{"compound": "Sb2Te3 (antimony tritelluride)", "space_group": "R-3m, no. 166", "method": "LDA", "unit-cell volume (hexagonal axes, 15 atoms) [Å³]": 463.8}
{"compound": "BiSSbSe2", "space_group": "P2/m, no. 10", "method": "r2SCAN+D3(BJ)-ATM+SOC", "unit-cell volume (Z = 2) [Å³]": 271.5}
{"compound": "ZnLa2P2Te", "space_group": "P-6m2", "method": "PBE", "unit-cell volume [Å³]": 201.9, "number of formula units Z": 1}
{"compound": "ZrS2 (zirconium(IV) sulfide)", "space_group": "I-42d, no. 122", "method": "PBEsol", "unit-cell volume [Å³]": 349.6, "number of atoms in the cell": 12}
{"compound": "HfRh2Fe", "space_group": "P4/mmm", "method": "r2SCAN", "remark": "not the ground state", "unit-cell volume (Z = 1) [Å³]": 60.37}
{"compound": "IrRu3", "space_group": "Pmmn, no. 59", "method": "r2SCAN", "unit-cell volume [Å³]": 109.8, "number of atoms in the cell": 8, "volume per atom [Å³]": 13.72}
{"compound": "AsSb3Sc6Se2", "space_group": "C2/m, no. 12", "method": "r2SCAN", "unit-cell volume [Å³]": 548.7, "number of atoms in the cell": 24}
{"compound": "AlCuLa", "space_group": "P-62m, no. 189", "method": "SevenNet-0 (machine-learned potential)", "unit-cell volume [Å³]": 193.1, "number of atoms in the cell": 9}
{"compound": "RuSiO4", "space_group": "Cmmm", "method": "PET-OMAD-S (machine-learned potential)", "unit-cell volume [Å³]": 109.3, "number of atoms in the cell": 12}
{"compound": "C2GaSc2", "space_group": "I4/mmm, no. 139", "method": "PET-OMAD-S (machine-learned potential)", "unit-cell volume [Å³]": 134.1, "number of atoms in the cell": 10}
{"compound": "Al4Ga2Sr", "space_group": "Cmmm, no. 65", "method": "r2SCAN", "unit-cell volume [Å³]": 276.4, "number of formula units Z": 2}
{"compound": "beta-lutetium orthoborate", "method": "PBEsol", "unit-cell volume (hexagonal axes, Z = 6) [Å³]": 337.2, "volume per atom [Å³]": 11.24}
{"compound": "Fe4GeSi3", "space_group": "R3, no. 146", "method": "MACE-MPA-0 (machine-learned potential)", "unit-cell volume (hexagonal axes) [Å³]": 269.5, "number of formula units Z": 3}
{"compound": "CsSb2Sc3Te2", "space_group": "R-3m, no. 166", "method": "r2SCAN+rVV10", "unit-cell volume (hexagonal axes) [Å³]": 719.0, "number of atoms in the cell": 24}
{"compound": "FeKSSe", "space_group": "C2, no. 5", "method": "r2SCAN", "unit-cell volume (16 atoms) [Å³]": 426.6}
{"compound": "cubic potassium silicofluoride", "space_group": "Fm-3m, no. 225", "method": "LDA", "unit-cell volume (36 atoms) [Å³]": 476.7, "volume per atom [Å³]": 13.24}
{"compound": "Hf2PbSe8Zr", "space_group": "P3m1, no. 156", "method": "rVV10", "unit-cell volume [Å³]": 320.3, "number of formula units Z": 1}
{"compound": "Al2MnTa", "space_group": "P4/mmm, no. 123", "method": "HSE06", "remark": "doubtful: it relaxed to a cell whose proportions differ from the given one's by over 8%", "unit-cell volume [Å³]": 63.33, "number of atoms in the cell": 4}
{"compound": "MgSSe2Zn2", "space_group": "Imm2, no. 44", "method": "HSE06", "unit-cell volume [Å³]": 276.5, "number of formula units Z": 2}
{"compound": "GeISbSe2", "space_group": "C2/m, no. 12", "method": "optB86b-vdW", "unit-cell volume (20 atoms) [Å³]": 569.2}
{"compound": "Mg3NiRh2", "space_group": "Cmmm, no. 65", "method": "r2SCAN", "unit-cell volume [Å³]": 173.2, "number of formula units Z": 2, "volume per atom [Å³]": 14.43}
{"compound": "Co3IrP4Sb4", "space_group": "P1, no. 1", "method": "PBEsol", "unit-cell volume [Å³]": 198.9, "number of atoms in the cell": 12}
{"compound": "Pd3PtTe", "space_group": "C2/m, no. 12", "method": "r2SCAN", "unit-cell volume [Å³]": 331.2, "number of atoms in the cell": 20, "volume per atom [Å³]": 16.56}
{"compound": "LaO6PbSb", "space_group": "P312, no. 149", "method": "HSE06", "unit-cell volume (Z = 1) [Å³]": 133.1}
{"compound": "MgCo", "space_group": "Fd-3m", "method": "r2SCAN", "unit-cell volume (96 atoms) [Å³]": 1463}
{"compound": "PbV5", "space_group": "Cmmm, no. 65", "method": "PBEsol", "unit-cell volume [Å³]": 174.3, "number of formula units Z": 2}
{"compound": "ordered HfTe0.25Se1.5S0.25", "space_group": "P3m1, no. 156", "method": "PBE+D3(BJ)", "unit-cell volume [Å³]": 296.5, "number of atoms in the cell": 12}
{"compound": "TiSTe", "space_group": "P3m1", "method": "PBE+D3(BJ)", "unit-cell volume [Å³]": 262.3, "number of atoms in the cell": 12}
{"compound": "La2Cu2Mg", "space_group": "P4/mbm", "method": "PBE", "unit-cell volume (Z = 2) [Å³]": 248.7}
{"compound": "Ba2GaZn", "space_group": "Imm2, no. 44", "method": "r2SCAN", "unit-cell volume [Å³]": 252.6, "number of formula units Z": 2}
{"compound": "C14H16B2FeO4", "space_group": "C2/m, no. 12", "method": "r2SCAN+rVV10", "unit-cell volume (Z = 2) [Å³]": 637.1, "volume per atom [Å³]": 8.610}
{"compound": "Mg3Y6AlIn2", "space_group": "Immm", "method": "PBEsol", "unit-cell volume (Z = 2) [Å³]": 602.4}